DFT results

Compound	Symmetry	Theory	Spectral extent of optical hyperbolicity [eV]	Mean imaginary dielectric constant ε₂ due to interband transitions at wavelengths of 800 to 2500 nm
La2Zn4Al3Si	P-4m2	r2SCAN	0.00	44